Calculated properties

Task: estimate the SevenNet-0 (machine-learned potential) result for rhombohedral Y-Ru-Ni-Ga compound Y4Ru2NiGa (R-3m).
Answer: heat of formation -0.42 eV atom⁻¹

Q: What does r2SCAN + SOC give for monoclinic As3 Cu1 O8 (C2/m) (remark: The undoped crystal's own electrons and holes change the coefficient by 10 μV/K or more up to 10²⁰ per cm³ at 300 K, up to 10²¹ at 600 K and up to 10²¹ at 900 K, and the second set's often at heavier doping and lower temperature too. Those values, of which some even have their sign reversed, hang on the gap, and on giving electrons and holes the same relaxation time. r2SCAN usually makes a gap too narrow. HSE06 gives these bands a gap of 0.96 eV; The holes are so heavy that they may hop rather than move in bands, which the calculation assumes)?
A: The smallest eigenvalue of the σ/τ tensor at zero doping and 300 K is 0.57 ×10¹⁸ per Ω m s, the smallest eigenvalue of the σ/τ tensor at zero doping and 600 K is 3.2 ×10¹⁸ per Ω m s and the smallest eigenvalue of the σ/τ tensor at zero doping and 900 K is 6.1 ×10¹⁸ per Ω m s.

Q: What does r2SCAN+U give for monoclinic iron titanium oxide Fe2Ti2O7 (C2/m)?
A: The calculated smallest direct band-gap energy E_g,dir is 2.70 eV.

Task: estimate the r2SCAN+U result for inverse spinel magnesium ferrite (P4_122).
Answer: calculated smallest direct band-gap energy E_g,dir 2.66 eV

Task: estimate the r2SCAN with HSE06 band edges result for the H_i defect in monoclinic P2 S6 Sr2 (P2_1/c) (in the growth that favours it most).
Answer: ΔH_f (E_F = E_VBM + E_g/2) 1.80 eV

Task: estimate the DFT-r2SCAN result for cubic copper molybdenum sulfide Cu3MoS4 (P-43m) (at 600 K).
Answer: cutoff frequency for 50% of the phonon heat transport 37 cm-1 and cutoff frequency for 90% of the phonon heat transport 80 cm-1

Q: What does DFT-r2SCAN give for Li7FeN4 (P21/m)?
A: The average net Bader charge per Li atom is 0.86 e, the average net Bader charge per Fe atom is 1.34 e and the average net Bader charge per N atom is -1.83 e.

Task: estimate the DFT-r2SCAN result for tetragonal titanium tin oxide TiSnO4 (I4_1md).
Answer: hole polaron binding energy (Fröhlich model) 231 meV and Fröhlich binding energy for electrons 191 meV

Task: estimate the r2SCAN+rVV10 result for Pu3Sb (Pm-3m).
Answer: heat of formation -0.65 eV atom⁻¹

Task: estimate the DFT-r2SCAN result for double perovskite Sr2InSbO6 (at 600 K).
Answer: median free path of the heat carriers 11 nm, κ-weighted median phonon speed 3.1 km/s and τ_median of heat-conducting phonons 3.3 ps

Q: What does r2SCAN+rVV10 give for SrCa2SnBr8 (P2/m)?
A: The calculated band gap E_g is 3.48 eV.

Task: estimate the DFT-r2SCAN result for orthorhombic calcium gold antimonide Ca2Au3Sb (Pmm2).
Answer: n(Au 5d) per atom summed over filled states 9.8, gold 5d band centre (filled states only, Fermi level at zero) -4.54 eV, n(Sb 5s) per atom summed over filled states 1.8, antimony 5s band centre (filled states only, Fermi level at zero) -9.55 eV, n(Sb 5p) per atom summed over filled states 4.1 and antimony 5p band centre (filled states only, Fermi level at zero) -3.05 eV

Q: What does DFT-r2SCAN give for tetragonal titanium aluminum carbide Ti2AlC (P4/nmm)?
A: The phonon-limited resistivity at room temperature along the most conductive direction (r2SCAN, with any spin-orbit correction) is 21.59 micro-ohm cm.

Task: estimate the DFT-r2SCAN result for a (110) slab of orthorhombic calcium iridium oxide Ca2IrO4 (Cmmm) (terminated by half a plane of Ca, with O beneath).
Answer: workfunction 1.15 eV

Q: What does DD-RSH-CAM with spin-orbit coupling give for orthorhombic O3 Si1 Tl2 (Cmc2_1)?
A: The calculated smallest vertical gap relative to the band gap E_g, both from DD-RSH-CAM is 0.18 eV.

Q: What does DFT-r2SCAN give for Mg8In2Bi (C2/m)?
A: The plasma energy is 6.05 eV, the rms band velocity at the Fermi level is 8.87 ×10⁵ m/s, the product of resistivity and mean free path is 12.6 ×10⁻¹⁶ Ω m², the ħω_p,min is 5.80 eV, the plasma frequency along the direction where it is highest is 6.20 eV and the resistivity–mean free path product along the best axis is 12.0 ×10⁻¹⁶ Ω m².

Q: What does DFT-r2SCAN give for orthorhombic Nd-Pd-Ag compound NdPd2Ag3 (Imm2)?
A: The ρ is 9.96 g/cm^3, the decomposition energy ΔE_d (compound minus competing phases) is -1 meV/atom and the density of states at the Fermi energy is 0.29 per eV per atom.

Q: What does DFT-HSE06 give for cubic Cr-Ir compound CrIr3 (Pm-3m) (+0.75% shear strain between [110] and [001])?
A: The magnetic moment per atom is 0.38 Bohr magnetons per atom.

Q: What does r2SCAN + SOC give for tetragonal Al1 Fe2 In1 Rh2 Ti2 (P-4m2)?
A: The orbital contribution to the Fe magnetic moment with spins oriented along the a axis is 0.047 μB and the orbital contribution to the Rh magnetic moment with spins oriented along the a axis is 0.004 μB.

Q: What does DFT-r2SCAN give for hexagonal As1 Au1 C2 Zr4 (P-6m2)?
A: The average volume per atom is 16.8 Å³/atom.

Task: estimate the DFT-r2SCAN result for rhombohedral hafnium tin carbide (R3m).
Answer: ρ 11.67 g/cm^3, average nearest-neighbor distance ⟨d_NN⟩ 2.472 Å, a-axis lattice constant 3.317 Å, c lattice constant 21.85 Å and Sn-site bond length averaged over the 13 nearest neighbours 3.235 Å
Experimentally, Hf2SnC (P63/mmc) has a density of 11.8 g/cm³ (theoretical density from lattice parameters).

Task: estimate the r2SCAN+rVV10 with HSE06 band edges result for the Ag_K defect in rhombohedral potassium silver arsenide K3Ag3As2 (R-3m) (site 6c at 0 0 0.41, in the growth that favours it most).
Answer: ΔH_f (E_F = E_VBM + E_g/2) 0.95 eV

Task: estimate the DFT-r2SCAN result for orthorhombic Sc-Nb compound Sc5Nb (Cmmm).
Answer: elastic tensor component C44 40.0 GPa, elastic tensor component C55 42.4 GPa and elastic tensor component C66 42.2 GPa

Task: estimate the r2SCAN+rVV10 result for orthorhombic La4 N2 Te3 (Pnma).
Answer: closest La–N contact distance 2.33 Å and closest La–Te contact distance 3.16 Å